First-principles data

InRhO3 (space group Pnma) by r2SCAN → volume of the unit cell 220.8 Å³, number of formula units Z 4, volume per atom 11.04 Å³
NaCoMnO4 (space group Pmmn) by r2SCAN → unit cell volume 305.2 Å³, number of atoms in the cell 28
In2GaAs3 (space group Imm2) by PBE → unit cell volume 334.1 Å³, number of atoms in the cell 12
D022 tantalum trialuminide by PBEsol → cell volume V 124.8 Å³, number of formula units Z 2, volume per atom 15.60 Å³
LiLa3Sb2Te3 (space group P63/mcm) by PBE → conventional cell volume 521.3 Å³, number of formula units Z 2
ordered In0.875Al0.125P (space group R3m) by r2SCAN → unit cell volume (hexagonal axes) 1203 Å³, number of atoms in the cell 48
W2B (space group I4/mcm) by r2SCAN → unit cell volume (12 atoms) 147.1 Å³, volume per atom 12.26 Å³
barium zinc oxysulfide (BaZnOS) (space group Cmcm) by r2SCAN → volume of the conventional unit cell (Z = 4) 312.5 Å³, volume per atom 19.53 Å³
MoTeO4 (space group Cmmm) by PBEsol → unit-cell volume (Z = 2) 152.2 Å³
selenium (Se) (space group P3121) by LDA → conventional cell volume 68.44 Å³, number of atoms in the cell 3
AgGaSn2Bi4 (space group Cm) by r²SCAN+rVV10 → volume of the unit cell (Z = 20) 4946 Å³
CuAuGa2Se4 (space group I-4) by SevenNet-l3i5 (machine-learned potential) → conventional cell volume 385.7 Å³, number of atoms in the cell 16
BN (space group R3m) by HSE06 → cell volume (hexagonal axes) 104.9 Å³, number of formula units Z 9
ReO3-type aluminum fluoride by SevenNet-l3i5 (machine-learned potential) → unit cell volume (4 atoms) 47.98 Å³
rock-salt calcium oxide (space group Fm-3m) by AFQMC → conventional cell volume (8 atoms) 111.1 Å³
tetragonal perovskite lead titanate by PBE → unit cell volume 70.27 Å³, number of formula units Z 1